Computed values

r2SCAN predicts that SrPd<sub>4</sub>Pt<sub>2</sub> (I4/mmm, #139) has an elastic modulus c<sub>11</sub> of 197 GPa, an elastic modulus c<sub>12</sub> of 146 GPa, an elastic modulus c<sub>13</sub> of 97.7 GPa, an elastic modulus c<sub>33</sub> of 289 GPa, an elastic modulus c<sub>44</sub> of 44.5 GPa and an elastic modulus c<sub>66</sub> of 55.8 GPa.
r2SCAN gives Ti<sub>6</sub>Pd<sub>5</sub>Sn (Cmmm, #65) an electric field gradient V<sub>zz</sub> at Sn of -13.0 ×10²¹ V/m² and a (V<sub>xx</sub> − V<sub>yy</sub>)/V<sub>zz</sub> at the Sn site of 0.06.
r2SCAN+U predicts that La<sub>2</sub>Mo<sub>2</sub>O<sub>7</sub> (I4<sub>1</sub>/a, #88) has a shear modulus of 80.5 GPa, a Young modulus of 211 GPa, a transverse contraction ratio of 0.31, a density of 6.44 g/cm³, a modulus of hydrostatic compression of 183 GPa and a universal elastic anisotropy index of 0.02.
r2SCAN gives the (11-20) facet of Y<sub>2</sub>CF<sub>2</sub> (P-3m1, #164) (9.1 Å film) a VBM depth below vacuum of 3.0 eV.
r2SCAN gives Cu<sub>2</sub>MnGeTe<sub>2</sub>S<sub>2</sub> (C2, #5) an average Cu Bader charge of 0.40 e, an average Mn Bader charge of 1.09 e, an average Ge Bader charge of 0.85 e, an average Te Bader charge of -0.45 e and an average S Bader charge of -0.92 e.
PBEsol gives CaYPt<sub>2</sub> (P4/mmm, #123) (-1.5% uniaxial strain along [001]) a lowest ω<sub>opt</sub>(Γ) (< 0 if imaginary) of 75.24 cm-1.
LDA predicts that Sc<sub>2</sub>Co<sub>3</sub>Ga (R-3m, #166) (at 10 GPa) has a lowest ω<sub>opt</sub>(Γ) (< 0 if imaginary) of 127.0 cm-1.
r2SCAN+U shifted to the HSE06 gap predicts that RaNi<sub>4</sub>O<sub>8</sub> (R-3m, #166) has a computed absorption onset energy minus bandgap of 0.31 eV, a direct absorption onset at α = 10 μm⁻¹ of 2.63 eV, an absorption coefficient at 589 nm from direct transitions of 1.6 per μm and a limiting efficiency of a 0.5-micrometre-thick solar cell based on the direct absorption spectrum of 19.7 %.
SevenNet-0 (machine-learned potential) gives Zr<sub>2</sub>RuSi<sub>3</sub> (P6<sub>3</sub>/mmc, #194) a volume per atom of 15 Å³/atom.
r2SCAN predicts that Mg<sub>4</sub>Rh<sub>2</sub>Ag<sub>3</sub> (P-3m1, #164) has a formation energy per atom of -0.3 eV/atom.
r2SCAN with HSE06 band edges predicts that Co replacing Mg (Co<sub>Mg</sub>) in spinel MgSc<sub>2</sub>Se<sub>4</sub> (Fd-3m, #227) (in the growth that favours it most) has a formation energy (E<sub>F</sub> = E<sub>g</sub>/2) of 0.22 eV.
r2SCAN predicts that the (100) facet of ZrS (P4/nmm, #129) (12.5 Å film) has an electronic density of states near the Fermi level (within about 0.2 eV) of 0.485 states/eV per atom.
r2SCAN gives CsCuO2 (Cmcm) an ω<sub>LO</sub>,max of 710 cm-1.
GFN1-xTB (tight binding) predicts that In<sub>4</sub>GaP<sub>4</sub>As (I-4m2, #119) (at 1 GPa) (remark: without LO-TO splitting) has an ω<sub>max</sub>(Γ) of 370 cm-1.
r2SCAN predicts that LaRhPdSn (P-3m1, #164) has a plasma frequency of 4.50 eV, a square root of the mean-square Fermi velocity of 5.06 ×10⁵ m/s, a resistivity–mean free path product (ρλ) of 13.9 ×10⁻¹⁶ Ω m², a ħω_p,min of 3.06 eV, a ħω_p (max) of 5.06 eV and a product of resistivity and electron mean free path along the most favourable axis of 11.3 ×10⁻¹⁶ Ω m².
r2SCAN gives Y3CoAl (C2/m) a Co–Co nearest-neighbor distance of 2.29 Å, an Al–Al nearest-neighbor distance of 2.61 Å and a nearest-neighbour bond length d(Y–Co) of 2.77 Å.
PBEsol+DMFT at 600 K with U = 4.1 eV and a fixed double counting, paramagnetic gives Hf<sub>2</sub>Ti<sub>5</sub> (R-3m, #166) (u: 4.1, double counting: fixed, bands: pbesol, kelvin: 600) a DMFT spectral gap in the paramagnetic state of 0.0 eV, a DMFT quasiparticle mass enhancement m*/m<sub>b</sub> of 1.21, a linear specific-heat coefficient γ (DMFT, per f.u.) of 18.1 mJ/(mol K²), a maximum persistent local magnetic moment along one axis in the paramagnetic state (DMFT) of 0.29 μB and a maximum instantaneous local moment along a single axis (DMFT) of 1.71 μB.
r2SCAN predicts that BaZnOSe (P3m1, #156) (at 300 K) has an ω at 50% κ<sub>ph</sub> accumulation (100 nm grains) of 58 cm-1 and an ω at 90% κ<sub>ph</sub> accumulation (100 nm grains) of 140 cm-1.
r2SCAN predicts that the random-alloy phase of SrHf<sub>0.125</sub>Zr<sub>0.875</sub>O<sub>3</sub> (I4/mcm, #140) (remark: The cell didn't keep the structure that is given, since the atoms of one kind of site moved 0.37 Å together, so its values are those of a distorted form) has a volume per atom of 14 Å³/atom.
r2SCAN predicts that Sr<sub>2</sub>Cu<sub>2</sub>HfS<sub>5</sub> (C2/m, #12) has a distance to the convex hull of 0.0 meV atom⁻¹, a cohesive energy of the solid of 4.88 eV/atom, a density of 5.16 g/cm³ and a DFT+SOC formation energy of -1.632 eV/atom.
r2SCAN+rVV10 predicts that Ba2CeThS6 (P21/c) has an electric field gradient V<sub>zz</sub> at Th of -4.28 ×10²¹ V/m², a (V<sub>xx</sub> − V<sub>yy</sub>)/V<sub>zz</sub> at the Th site of 0.73, an absolute value of the nuclear quadrupole coupling constant of thorium of 322 MHz and a maximum thorium nuclear quadrupole resonance (NQR) frequency of 89.0 MHz.
PBEsol gives CsAlS<sub>2</sub> (Ama2, #40) a volume per atom of 33 Å³/atom.
r2SCAN with HSE06 band edges gives a Nb<sub>3</sub>Os gate electrode on a-ZrO<sub>2</sub> (remark: a learned potential made the glass; doubtful) a hole barrier height of 3.96 eV.
r2SCAN gives LaCuZn<sub>4</sub> (P-6m2, #187) a La 5d PDOS per atom integrated over occupied states of 3.1, a DOS-weighted average of E − E<sub>F</sub> over occupied La 5d states of -2.11 eV, a La 4f PDOS per atom integrated over occupied states of 0.2, a DOS-weighted average of E − E<sub>F</sub> over occupied La 4f states of -1.63 eV, a Cu 3d PDOS per atom integrated over occupied states of 9.8 and a DOS-weighted average of E − E<sub>F</sub> over occupied Cu 3d states of -3.19 eV.